DFT results

* Cr2Sr3Ge3O12 garnet: r2SCAN+U ΔH_f -2.6 eV/atom